compound, symmetry, functional, result
InAl3Te6, Cm, r2SCAN, cell volume 770.0 Å³; number of formula units Z 2; volume per atom 38.50 Å³
orthorhombic DyWO4, #65, HSE06, cell volume (12 atoms) 156.8 Å³
monoclinic WMoSi2, #11, optPBE-vdW, volume of the conventional unit cell 115.7 Å³; number of formula units Z 2; volume per atom 14.46 Å³
GaPbBi2, Fm-3m, r2SCAN, unit cell volume 460.7 Å³; number of formula units Z 4; volume per atom 28.79 Å³
rock-salt AlP, #225, rSCAN, volume of the conventional unit cell (8 atoms) 128.1 Å³
lithium niobate-type TiFeO3, -, PBEsol, "volume of the conventional unit cell (hexagonal axes, Z = 6) 303.2 Å³"
monoclinic Sr2YBiO6, #12, PBEsol, cell volume V (Z = 2) 295.1 Å³
B3 BeS, -, r2SCAN, unit cell volume (Z = 4) 115.4 Å³
monoclinic B4As3P, #8, HSE06, volume of the unit cell 208.8 Å³; number of atoms in the cell 16
tetragonal SbGaO2S, #99, PBEsol, cell volume V 76.60 Å³; number of formula units Z 1
Ni3Sn-type LaAl3, -, "PET-OMATPES (a learned potential that was trained on r2SCAN), at its own relaxed structure and not DFT's", unit cell volume 179.8 Å³; number of formula units Z 2
rhombohedral GeVCSn, #160, rev-vdW-DF2, cell volume V (hexagonal axes) 214.9 Å³; number of atoms in the cell 12
W3MoS3Se5, P3m1, r2SCAN+rVV10, volume of the conventional unit cell 236.0 Å³; number of atoms in the cell 12
tetragonal W2VMo3Cr2, #107, PBEsol, unit-cell volume 225.9 Å³; number of formula units Z 2; volume per atom 14.12 Å³
rhombohedral Ba6Ga5N, #167, r2SCAN, conventional cell volume (hexagonal axes) 2269 Å³; number of formula units Z 6
Zn4SSe3, Cm, SevenNet-l3i5 (machine-learned potential), volume of the unit cell 364.3 Å³; number of atoms in the cell 16
monoclinic Ge2Si5C5, #8, PBE, unit cell volume 337.3 Å³; number of atoms in the cell 24
tetragonal InP, #140, PET-OMat-S (machine-learned potential), conventional cell volume (Z = 8) 344.7 Å³; volume per atom 21.55 Å³
orthorhombic Au4InGaAl2S8, #38, r2SCAN, cell volume (32 atoms) 694.1 Å³
trigonal Ni4Cu5Sn3, #156, PBEsol, unit cell volume (12 atoms) 157.7 Å³
hexagonal AgScMoO5, #194, r2SCAN, conventional cell volume (48 atoms) 760.8 Å³
tetragonal VNi7Ge2, #139, r2SCAN, unit cell volume 245.3 Å³; number of atoms in the cell 20; volume per atom 12.27 Å³
rhombohedral YTlS2, #166, PET-OMAD-S (machine-learned potential), "cell volume (hexagonal axes, 12 atoms) 300.4 Å³"
trigonal W3TaS6Se2, #156, rVV10, volume of the unit cell (12 atoms) 235.5 Å³